Computed values

Within DFT-r2SCAN, Mo3Ta4 (#12) is found to have a partial DOS of Ta 5d states at E_F per eV and Ta atom of 0.54 and a partial DOS of Mo 4d states at E_F per eV and Mo atom of 0.49.